Simulation summary

r²SCAN gives Zr2Pt2InSb in I-42d (at 600 K) a frequency below which heat is carried (50%) of 57 cm-1 and a frequency below which heat is carried (90%) of 137 cm-1.
r2SCAN+rVV10 with HSE06 band edges gives F on S's site in LaPS4 in I41/acd (site 32g at 0.1 0.11 0.0) (remark: further charges may be stable) a zero phonon line (electron capture at charge 0) of 1.80 eV, a relaxation energy (electron capture at charge 0) of 0.89 eV, a mean phonon energy (electron capture at charge 0) of 38 meV, a lower bound on the Huang Rhys factor (electron capture at charge 0) of 23.3, a classical barrier to nonradiative capture (electron capture at charge 0) of 0.23 eV and an emission peak if radiative (electron capture at charge 0) of 0.91 eV.